C10H8N14O10 (P-1, No. 2) / r2SCAN+rVV10 / electrons per atom (filled shells, C 2p): 2.2 / band centre from the valence band top (filled shells, C 2p): -5.70 eV / electrons per atom (filled shells, H 1s): 0.5 / band centre from the valence band top (filled shells, H 1s): -7.67 eV / electrons per atom (filled shells, O 2p): 4.3 / band centre from the valence band top (filled shells, O 2p): -3.82 eV
KSeO2Cl (P2_1/m, No. 11) / r2SCAN meta-GGA / electrons per atom (filled shells, K 3p): 6.0 / band centre from the valence band top (filled shells, K 3p): -11.52 eV / electrons per atom (filled shells, Se 4p): 2.3 / band centre from the valence band top (filled shells, Se 4p): -4.60 eV / electrons per atom (filled shells, Cl 3p): 5.5 / band centre from the valence band top (filled shells, Cl 3p): -1.72 eV
FePd9Bi2 (P4/mmm, No. 123) / r2SCAN meta-GGA / electrons per atom (filled shells, Fe 3d): 6.3 / band centre from the Fermi level (filled shells, Fe 3d): -4.25 eV / electrons per atom (filled shells, Pd 4d): 9.3 / band centre from the Fermi level (filled shells, Pd 4d): -2.88 eV / electrons per atom (filled shells, Bi 6s): 1.7 / band centre from the Fermi level (filled shells, Bi 6s): -11.43 eV
TiSe3 (P21/m) / r2SCAN+rVV10 / electrons per atom (filled shells, Ti 3d): 2.7 / band centre from the valence band top (filled shells, Ti 3d): -2.49 eV / electrons per atom (filled shells, Se 4p): 4.3 / band centre from the valence band top (filled shells, Se 4p): -3.34 eV
C9H11BrN2O3 (P-1, No. 2) / r2SCAN+rVV10 / electrons per atom (filled shells, N 2p): 3.3 / band centre from the valence band top (filled shells, N 2p): -5.60 eV / electrons per atom (filled shells, Br 4p): 5.0 / band centre from the valence band top (filled shells, Br 4p): -2.82 eV
Li4Pd3PtO8 (C2/m, No. 12) / r2SCAN meta-GGA / electrons per atom (filled shells, Pd 4d): 8.4 / band centre from the valence band top (filled shells, Pd 4d): -2.73 eV / electrons per atom (filled shells, Pt 5d): 7.7 / band centre from the valence band top (filled shells, Pt 5d): -3.85 eV / electrons per atom (filled shells, O 2p): 5.0 / band centre from the valence band top (filled shells, O 2p): -3.76 eV
La8MgAl7O24 (Pm-3m, No. 221) / r2SCAN meta-GGA / electrons per atom (filled shells, O 2p): 5.0 / band centre from the Fermi level (filled shells, O 2p): -2.07 eV
Cs2AgPdO4 (Amm2, No. 38) / r2SCAN meta-GGA / electrons per atom (filled shells, Cs 5p): 5.9 / band centre from the valence band top (filled shells, Cs 5p): -7.77 eV / electrons per atom (filled shells, Ag 4d): 9.0 / band centre from the valence band top (filled shells, Ag 4d): -4.91 eV / electrons per atom (filled shells, Pd 4d): 8.2 / band centre from the valence band top (filled shells, Pd 4d): -2.73 eV
ScZrIr2Ga4 (Amm2, No. 38) / r2SCAN meta-GGA / electrons per atom (filled shells, Sc 3d): 1.8 / band centre from the Fermi level (filled shells, Sc 3d): -2.15 eV / electrons per atom (filled shells, Zr 4d): 2.9 / band centre from the Fermi level (filled shells, Zr 4d): -2.36 eV / electrons per atom (filled shells, Ir 5d): 8.0 / band centre from the Fermi level (filled shells, Ir 5d): -2.84 eV
C6H4N2O4 (P2_1/c, No. 14) / r2SCAN+rVV10 / electrons per atom (filled shells, C 2p): 2.8 / band centre from the valence band top (filled shells, C 2p): -3.98 eV / electrons per atom (filled shells, H 1s): 0.7 / band centre from the valence band top (filled shells, H 1s): -5.04 eV / electrons per atom (filled shells, O 2p): 4.4 / band centre from the valence band top (filled shells, O 2p): -2.65 eV
Ca4MgIn3 (R-3m) / r2SCAN meta-GGA / electrons per atom (filled shells, In 5s): 1.6 / band centre from the Fermi level (filled shells, In 5s): -5.22 eV / electrons per atom (filled shells, In 5p): 3.1 / band centre from the Fermi level (filled shells, In 5p): -1.41 eV
NaLiGe4O9 (Pca2_1, No. 29) / r2SCAN meta-GGA / electrons per atom (filled shells, Ge 4s): 0.6 / band centre from the valence band top (filled shells, Ge 4s): -7.53 eV / electrons per atom (filled shells, Ge 4p): 1.0 / band centre from the valence band top (filled shells, Ge 4p): -4.33 eV / electrons per atom (filled shells, O 2p): 5.1 / band centre from the valence band top (filled shells, O 2p): -2.46 eV
Ni15AlSn4 (P4/mmm, No. 123) / r2SCAN meta-GGA / electrons per atom (filled shells, Sn 5p): 2.9 / band centre from the Fermi level (filled shells, Sn 5p): -4.54 eV
CaCrNpO6 (P-31c, No. 163) / r2SCAN+U / electrons per atom (filled shells, Cr 3d): 4.1 / band centre from the valence band top (filled shells, Cr 3d): -2.44 eV / electrons per atom (filled shells, Np 6d): 1.7 / band centre from the valence band top (filled shells, Np 6d): -4.67 eV / electrons per atom (filled shells, Np 5f): 3.5 / band centre from the valence band top (filled shells, Np 5f): -3.02 eV
Sc3AgC (Imma, No. 74) / r2SCAN meta-GGA / electrons per atom (filled shells, Sc 3d): 1.8 / band centre from the Fermi level (filled shells, Sc 3d): -1.73 eV / electrons per atom (filled shells, Ag 4d): 9.7 / band centre from the Fermi level (filled shells, Ag 4d): -5.04 eV / electrons per atom (filled shells, C 2p): 3.6 / band centre from the Fermi level (filled shells, C 2p): -2.34 eV
Ra2AcOsO6 (Fm-3m) / r2SCAN meta-GGA / electrons per atom (filled shells, O 2p): 4.9 / band centre from the valence band top (filled shells, O 2p): -3.27 eV
BaYb2NiO5 (Immm, No. 71) / r2SCAN+U / electrons per atom (filled shells, Ni 3d): 8.2 / band centre from the valence band top (filled shells, Ni 3d): -3.00 eV / electrons per atom (filled shells, O 2p): 5.1 / band centre from the valence band top (filled shells, O 2p): -2.64 eV
Ta3Nb4Au2 (C2/m, No. 12) / r2SCAN meta-GGA / electrons per atom (filled shells, Ta 5d): 4.0 / band centre from the Fermi level (filled shells, Ta 5d): -2.02 eV / electrons per atom (filled shells, Nb 4d): 4.3 / band centre from the Fermi level (filled shells, Nb 4d): -1.99 eV / electrons per atom (filled shells, Au 5d): 9.4 / band centre from the Fermi level (filled shells, Au 5d): -5.62 eV
TlAgPuCl6 (P-31c, No. 163) / r2SCAN+U / electrons per atom (filled shells, Pu 5f): 4.8 / band centre from the valence band top (filled shells, Pu 5f): -2.41 eV / electrons per atom (filled shells, Cl 3p): 5.4 / band centre from the valence band top (filled shells, Cl 3p): -2.46 eV
La2Ni3As (Fmmm, No. 69) / r2SCAN meta-GGA / electrons per atom (filled shells, As 4s): 1.5 / band centre from the Fermi level (filled shells, As 4s): -11.29 eV / electrons per atom (filled shells, As 4p): 3.8 / band centre from the Fermi level (filled shells, As 4p): -3.48 eV
Li2(UO2)3(P2O7)2 (P-1, No. 2) / r2SCAN meta-GGA / electrons per atom (filled shells, O 2p): 4.8 / band centre from the valence band top (filled shells, O 2p): -2.54 eV
TaPd6Cu5 (Cmmm, No. 65) / r2SCAN meta-GGA / electrons per atom (filled shells, Ta 5d): 3.7 / band centre from the Fermi level (filled shells, Ta 5d): -3.80 eV / electrons per atom (filled shells, Pd 4d): 9.3 / band centre from the Fermi level (filled shells, Pd 4d): -3.34 eV / electrons per atom (filled shells, Cu 3d): 9.8 / band centre from the Fermi level (filled shells, Cu 3d): -2.47 eV
Li2CaTa2O7 (Cmcm, No. 63) / r2SCAN meta-GGA / electrons per atom (filled shells, Ta 5d): 2.4 / band centre from the valence band top (filled shells, Ta 5d): -3.58 eV / electrons per atom (filled shells, O 2p): 5.0 / band centre from the valence band top (filled shells, O 2p): -2.06 eV
FrKNaBi (P-3m1, No. 164) / r2SCAN+rVV10 / electrons per atom (filled shells, K 3p): 6.0 / band centre from the valence band top (filled shells, K 3p): -14.76 eV / electrons per atom (filled shells, Bi 6s): 1.8 / band centre from the valence band top (filled shells, Bi 6s): -9.16 eV / electrons per atom (filled shells, Bi 6p): 4.7 / band centre from the valence band top (filled shells, Bi 6p): -0.47 eV
CsRb2TlCl6 (R-3, No. 148) / r2SCAN+rVV10 / electrons per atom (filled shells, Cs 5p): 6.0 / band centre from the valence band top (filled shells, Cs 5p): -5.82 eV / electrons per atom (filled shells, Rb 4p): 6.0 / band centre from the valence band top (filled shells, Rb 4p): -8.38 eV / electrons per atom (filled shells, Tl 6s): 1.0 / band centre from the valence band top (filled shells, Tl 6s): -5.24 eV
Ca2PtZn4Ge3 (P-4m2) / r2SCAN meta-GGA / electrons per atom (filled shells, Ge 4p): 4.0 / band centre from the Fermi level (filled shells, Ge 4p): -2.97 eV
NiPdPt (Cmcm, No. 63) / r2SCAN meta-GGA / electrons per atom (filled shells, Ni 3d): 8.7 / band centre from the Fermi level (filled shells, Ni 3d): -2.39 eV / electrons per atom (filled shells, Pd 4d): 9.3 / band centre from the Fermi level (filled shells, Pd 4d): -2.70 eV / electrons per atom (filled shells, Pt 5d): 9.0 / band centre from the Fermi level (filled shells, Pt 5d): -3.32 eV
YAg5 (C2/m, No. 12) / r2SCAN meta-GGA / electrons per atom (filled shells, Y 4d): 2.2 / band centre from the Fermi level (filled shells, Y 4d): -2.51 eV / electrons per atom (filled shells, Ag 4d): 9.8 / band centre from the Fermi level (filled shells, Ag 4d): -4.97 eV
UO2(IO3)2 (P2_1/c, No. 14) / r2SCAN meta-GGA / electrons per atom (filled shells, O 2p): 4.7 / band centre from the valence band top (filled shells, O 2p): -2.12 eV
Dy4GaSbS9 (Aea2, No. 41) / r2SCAN meta-GGA / electrons per atom (filled shells, Sb 5p): 2.4 / electrons per atom (filled shells, S 3p): 4.7 / band centre from the valence band top (filled shells, S 3p): -2.05 eV
Ba4As (Fdd2, No. 43) / r2SCAN+rVV10 / electrons per atom (filled shells, Ba 5p): 6.0 / band centre from the Fermi level (filled shells, Ba 5p): -14.60 eV / electrons per atom (filled shells, As 4s): 1.9 / band centre from the Fermi level (filled shells, As 4s): -9.99 eV / electrons per atom (filled shells, As 4p): 5.0 / band centre from the Fermi level (filled shells, As 4p): -2.14 eV
C21H13ClO (P-1, No. 2) / r2SCAN+rVV10 / electrons per atom (filled shells, C 2p): 2.8 / band centre from the valence band top (filled shells, C 2p): -4.91 eV / electrons per atom (filled shells, H 1s): 0.7 / band centre from the valence band top (filled shells, H 1s): -5.93 eV / electrons per atom (filled shells, O 2p): 4.6 / band centre from the valence band top (filled shells, O 2p): -3.15 eV